Crystal & Space group & Theory & Spin-fluctuation contribution μ_s to the electron-electron repulsion \\
\hline
hexagonal Al12 Pd7 Y2 & P6̄ & DFT-LDA & 0.03 \\